According to r²SCAN, Sn substituting for Mg (site 3 of 3) in Mg3NbIr4 [P4/mmm] (1 in 12) has a substitution energy E_sub of 0.07 eV.
According to r²SCAN, SrIrZn2Ga [P4/mmm] has a mean Bader atomic volume of strontium of 21.0 Å3, a mean Bader atomic volume of iridium of 26.7 Å3, a mean Bader atomic volume of zinc of 20.6 Å3 and a mean Bader atomic volume of gallium of 22.1 Å3.
According to r2SCAN+rVV10, monoclinic C2H5LiS [P2_1/c] has a C44 of 6.1 GPa, a C55 of 3.9 GPa, a C66 of 6.4 GPa, a C15 of -0.6 GPa, a C25 of -2.0 GPa and a C35 of -3.5 GPa.
At the r²SCAN level, trigonal Sn2Cu2YCa [P3m1] shows an incompressibility of 59 GPa.
At the r2SCAN shifted to the HSE06 gap level, monoclinic OsSbSe [P2_1/c] shows a long-wavelength refractive index of 3.85, a high-frequency dielectric constant ε∞ of 14.8, an index of refraction at 589 nm of 5.07, a Δn(λ → ∞) of 0.199, a Δn(589 nm) of 0.937 and an optical absorption edge at 1 μm⁻¹ (direct transitions only) of 1.93 eV.
According to r2SCAN+rVV10 shifted to the HSE06 gap, orthorhombic NpLiSbS4 [Imma] has a refractive index na at 589 nm of 2.91, a b-axis refractive index at 589 nm of 2.92 and a nc(589 nm) of 2.93.
According to r2SCAN+rVV10, RbAu(110)/CsAu(110) has a work of separation of 0.597 J m-2, a shortest interfacial contact distance of 3.51 Å and an interface dipole of 0.102 eV.
According to r²SCAN, rhombohedral Mg2SbSe [R-3m] has a C11 of 73.2 GPa, a C12 of 62.3 GPa, a C13 of 29.8 GPa, a C33 of 128 GPa, a C44 of 37.9 GPa and a C14 of 8.9 GPa.
At the r2SCAN+rVV10 level, Al(100)/LaZn5(10-10) shows a work of separation of 2.36 J m-2, a shortest interfacial contact distance of 2.45 Å and a ΔΦ (Al relative to LaZn5) of 0.205 eV.
According to r2SCAN+U, tetragonal MnKClF2 [P4/mmm] has an electron effective mass in the ab plane of 0.56 m₀ and an electron effective mass along c of 0.38 m₀.
At the HSE level, a random substitutional alloy of Cu2CdSiSe3S [Pmn2_1] shows a calculated energy gap including spin-orbit interaction of 1.74 eV and a calculated bowing parameter b of the energy gap of 0.02 eV.
According to r2SCAN+rVV10, orthorhombic Sn2ZrSe4 [Pbam] (at 300 K) has a lattice thermal conductivity (κl) along [100] of 0.39 W/m·K, a lattice thermal conductivity along the b axis of 0.52 W/m·K and a c-axis lattice thermal conductivity of 2.8 W/m·K.